1. AlVO4 (aluminum vanadate) [Cmcm, #63]: r²SCAN+rVV10 mean atomic volume 10.6 Å^3/atom
2. Zn2STe [P3m1], -1% biaxial strain in the (0001) plane: MACE-MPA-0+D3(BJ) (machine-learned potential) mean atomic volume 23.4 Å^3/atom